At the DFT (PBEsol) level, Cu3Sc2GaO6 [C2/m] shows a formation energy of -2.07 eV per atom. According to DFT (r2SCAN), La4Mg2PdAl3 [Immm] has a formation energy of -0.41 eV per atom. In experiments on RbF (Fm-3m), the formation enthalpy is -2.866 eV/atom (298 K). According to r2SCAN+rVV10, rock-salt rubidium fluoride [No. 225] has a formation energy of -2.92 eV per atom. At the r2SCAN+rVV10 level, Bi2Sn5As2Te5 [No. 166] shows a formation energy of -0.20 eV per atom. According to DFT (r2SCAN), Al(CN2)F [No. 47] has a formation energy of -1.40 eV per atom. At the r2SCAN+U level, MgTiSiO5 [No. 15] shows a formation energy of -3.17 eV per atom. According to r2SCAN+U, Ba2NiIrO6 [No. 225] has a formation energy of -2.00 eV per atom. According to r2SCAN+rVV10, Cs2PdI5Br [I4mm] has a formation energy of -0.98 eV per atom. At the hybrid DFT (HSE06) level, Cs3AuC4 [No. 139] shows a formation energy of 0.27 eV per atom. According to r2SCAN+rVV10, antimony(V) fluoride (SbF5) [No. 194] has a formation energy of -2.33 eV per atom. At the MACE-MPA-0 (machine-learned potential) level, PdCuSn2 [No. 164] shows a formation energy of -0.27 eV per atom. At the HSEsol level, K2HgSnTe4 [I-42m] shows a formation energy of -0.67 eV per atom. According to DFT (r2SCAN), LaPd5As3 [Cmcm] has a formation energy of -0.68 eV per atom. At the DFT (PBE) level, CdHg3S4 [No. 215] shows a formation energy of -0.29 eV per atom. According to r2SCAN+rVV10, HoAsS4 [No. 142] has a formation energy of -1.01 eV per atom. According to r2SCAN+rVV10, CuGe2O5(OH) [No. 31] has a formation energy of -1.42 eV per atom.